Calculated properties

## Sr2Y2CP2 [I4/mmm, no. 139]
r2SCAN+rVV10 results
unit cell volume: 346.2 Å³
number of formula units Z: 2

## V6WPd [Fmmm]
r2SCAN results
unit cell volume: 437.2 Å³
number of atoms in the cell: 32
volume per atom: 13.66 Å³

## Ti6C5O [C2/m]
PBEsol results
unit cell volume (24 atoms): 235.9 Å³

## LiZnBO3 [Cm]
HSE06 results
unit cell volume: 124.9 Å³
number of atoms in the cell: 12

## ordered In0.2Ga0.8Sb [I-4, no. 82]
PET-OMAD-S (machine-learned potential) results
unit cell volume (20 atoms): 593.0 Å³

## rutile vanadium dioxide
r2SCAN+U results
unit cell volume: 59.28 Å³
number of formula units Z: 2

## MoOsB4 [Pmmn]
r2SCAN results
unit cell volume (Z = 2): 110.0 Å³

## Rb2NaMnF6 [I4/mmm]
r2SCAN+U results
unit cell volume (Z = 2): 300.8 Å³

## Y2Sc2InN5 [R3m]
SevenNet-l3i5 (machine-learned potential) results
unit cell volume (hexagonal axes, 30 atoms): 394.3 Å³

## YGa2AlN4 [Pm]
PBE results
unit cell volume: 103.6 Å³
number of atoms in the cell: 8

## FeCo2Sn4 [I4/mmm, no. 139]
optB88-vdW results
unit cell volume (Z = 2): 248.5 Å³

## ZrBC [Cmcm, no. 63]
r2SCAN results
unit cell volume (12 atoms): 129.6 Å³